First-principles data

r2SCAN meta-GGA run on rhombohedral SrMgPd2 [R-3m] finished: unit cell volume (hexagonal axes, 12 atoms) = 278.5 Å³, volume per atom = 23.21 Å³
revPBE run on hexagonal Zn2PI [P-6m2] finished: conventional cell volume (Z = 1) = 90.36 Å³, volume per atom = 22.59 Å³
GGA-PBEsol run on tetragonal In2GaBAs4 [I-4] finished: unit cell volume (Z = 2) = 357.8 Å³
r2SCAN+rVV10 run on orthorhombic TlSrLuO4 [Pnma] finished: conventional cell volume (28 atoms) = 392.6 Å³